Computed values

We ran DFT-HSE06 on AgNi$_{2}$VS$_{4}$ [#111] (+2.4% uniaxial strain along [110], other dimensions held) and found that its highest spin moment of any atom is 0.968 μB, its strain energy per atom is 2.363 meV/atom and its applied uniaxial stress (σ > 0 for tension) is 1.405 GPa.
When a $\mathrm{O_{i}}$ center in alpha-aluminum orthoarsenate (in the growth that favours it most) is calculated with r²SCAN with HSE06 band edges, the formation energy (charge +2, Fermi level at VBM) is 1.94 eV, the formation energy (charge +1, Fermi level at VBM) is 1.68 eV, the formation energy (charge 0, Fermi level at VBM) is 3.29 eV, the formation energy (charge -1, Fermi level at VBM) is 6.79 eV and the formation energy (charge -2, Fermi level at VBM) is 10.98 eV.
We ran DFT-PBEsol on IrNi$_{2}$GaB [#123] and found that its compression modulus is 218 GPa.
We ran r²SCAN+rVV10 on CsAgLaBr$_{5}$ [#15] and found that its VB1–VB2 splitting is 0.10 eV.
When Sr$_{4}$Au$_{4}$As$_{3}$P [#44] (-1.5% biaxial strain in the (001) plane, other dimensions held) is calculated with DFT-PBEsol, the lowest optical-branch frequency at the BZ center (negative for an imaginary mode) is 19.13 cm⁻¹.
When Ca$_{3}$SiO [#74] is calculated with r²SCAN shifted to the HSE06 gap, the computed offset of the absorption onset above the band gap is 0.01 eV, the photon energy at which the direct absorption coefficient reaches 10 μm⁻¹ is 1.19 eV, the α$_{dir}$(589 nm) is 24 per μm and the theoretical maximum power conversion efficiency of a 0.5 μm thick solar cell from direct absorption is 18.4 %.
We ran r²SCAN+rVV10 on C14H14N4O4 [P-1] and found that its single-crystal elastic constant C44 is 12.7 GPa, its single-crystal elastic constant C55 is 20.5 GPa, its single-crystal elastic constant C66 is 23.9 GPa, its single-crystal elastic constant C14 is -14.6 GPa, its single-crystal elastic constant C15 is -20.3 GPa and its single-crystal elastic constant C16 is 22.6 GPa.
We ran DFT-r2SCAN on Na$_{5}$Nd$_{4}$Si$_{4}$O$_{16}$F [#82] (remark: 4f moments left out) and found that its magnetic moment is 0.00 μ_B/atom.
We ran DFT-r2SCAN on tin(II) tungstate (100) [#198] (O termination above O) and found that its occupied surface-state energy referenced to the valence band top is 0.20 eV, its energy of the lowest unoccupied surface state below the CBM is 0.27 eV and its directionally averaged tensile surface stress is -0.3 N/m.
We ran DFT-r2SCAN on CaAg$_{10}$Zn$_{2}$ [#69] and found that its electron-phonon resistivity at 300 K is 8.6 uOhm cm.
We ran r²SCAN with HSE06 band edges on a $\mathrm{Al_{Si}}$ center in thortveitite (scandium pyrosilicate) [#12] (in the growth that favours it most) and found that its formation energy (charge +1, Fermi level at VBM) is 1.89 eV, its formation energy (charge 0, Fermi level at VBM) is 2.12 eV and its formation energy (charge -1, Fermi level at VBM) is 3.40 eV.
We ran DFT-r2SCAN on F6K2PuRb [P21/c] and found that its site-resolved magnetic moment (Pu) is 4.36 μB.
We ran r²SCAN+U on Cu$_{4}$SiO$_{6}$ [#21] and found that its largest local moment is 0.67 μB, its magnetisation μ$_{0M}$ is 0.00 T and its energy of the lowest non-ferromagnetic order relative to the ferromagnetic state is -23.9 meV per magnetic atom.
When SrCaAg$_{2}$AsP [#164] (+1.5% biaxial strain in the (0001) plane) is calculated with DFT-HSE06, the cell parameter a is 4.513 angstrom, the lattice parameter c is 15.94 angstrom, the density ρ is 5.307 g cm⁻³, the mean nearest-neighbour (NN) spacing is 2.821 angstrom, the shortest Sr–X distance (X in the first shell) is 3.311 angstrom and the longest Sr bond length in the first coordination shell is 3.398 angstrom.
When Na6RuF12 [P-1] is calculated with r²SCAN shifted to the HSE06 gap, the computed offset of the absorption onset above the band gap is 0.03 eV, the photon energy at which the direct absorption coefficient reaches 10 μm⁻¹ is 2.56 eV, the α$_{dir}$(589 nm) is 0.00 per μm and the theoretical maximum power conversion efficiency of a 0.5 μm thick solar cell from direct absorption is 12.3 %.
When Rh (001) deposited on CaO (001) is calculated with r²SCAN+rVV10 (remark: this method failed a lab check: a work of adhesion's change between two substrates), the ideal work of separation (W$_{sep}$) is 1.18 J m⁻², the metal–substrate work of adhesion W$_{a}$ (not exceeding 2σ_metal) is 1.18 J m⁻² and the contact angle is 128 deg.
When CaPt$_{5}$Sn$_{2}$ [#71] is calculated with DFT-r2SCAN, the CIE L* is 83, the CIE 1976 a* coordinate is -2, the b* value is 5 and the C* value in CIELAB color space is 5.
We ran DFT-HSE06 on P-4m2 Ga2AsP(100) [zincblende (110)] on P-4m2 Si3Ge(112) [diamond structure (110)], fit 2 (remark: not checked against measurements) and found that its valence band offset E$_{v}$(Ga$_{2}$AsP) − E$_{v}$(Si$_{3}$Ge) is -0.32 eV and its conduction band offset E$_{c}$(Ga$_{2}$AsP) − E$_{c}$(Si$_{3}$Ge) is 0.60 eV.
When BaNi$_{2}$P$_{4}$ [#70] is calculated with DFT-r2SCAN, the principal EFG component V$_{zz}$ at the Ba site is 5.66 ×10²¹ V/m², the EFG asymmetry parameter η at the Ba site is 0.53, the magnitude of e²qQ/h at the Ba site is 32.3 MHz, the highest Ba NQR frequency is 16.9 MHz, the principal EFG component V$_{zz}$ at the Ni site is -1.85 ×10²¹ V/m² and the EFG asymmetry parameter η at the Ni site is 0.22.
We ran DFT-r2SCAN on L21 Ru$_{2}$VGa and found that its plasma frequency is 2.1 eV, its ⟨v_F²⟩^(1/2) is 0.42 ×10⁶ m/s, its ħω_ln is 22 meV, its root-mean-square phonon energy ħω_2 weighted by electron–phonon coupling is 24 meV, its λ⟨ω²⟩ is 56 meV² and its median phonon energy weighted by α²F(ω)/ω is 23 meV.
We ran r²SCAN+rVV10 shifted to the HSE06 gap on RbPdHBr$_{6}$ [#2] and found that its computed offset of the absorption onset above the band gap is 0.13 eV, its photon energy at which the direct absorption coefficient reaches 10 μm⁻¹ is 1.54 eV, its α$_{dir}$(589 nm) is 41 per μm and its theoretical maximum power conversion efficiency of a 0.5 μm thick solar cell from direct absorption is 28.6 %.
We ran r²SCAN + SOC on mobile holes (h⁺) in Ca$_{3}$Al$_{3}$SbSi$_{2}$O$_{14}$ [#150] (remark: The holes are so heavy that they may hop rather than move in bands, which the calculation assumes) and found that its Seebeck coefficient S at T = 600 K and doping concentration 1e+18 cm⁻³ is 827 μV/K, its Seebeck coefficient S at T = 600 K and doping concentration 1e+19 cm⁻³ is 628 μV/K, its Seebeck coefficient S at T = 600 K and doping concentration 1e+20 cm⁻³ is 430 μV/K and its Seebeck coefficient S at T = 600 K and doping concentration 1e+21 cm⁻³ is 234 μV/K.
When ordered Hg$_{0.5}$Cd$_{0.5}$Te [#8] is calculated with DFT-r2SCAN (remark: without LO-TO splitting), the highest phonon wavenumber at q = 0 (without LO–TO splitting) is 146 cm⁻¹.
We ran DFT-HSE06 on alamosite (lead(II) metasilicate) and found that its computed bandgap is 4.23 eV.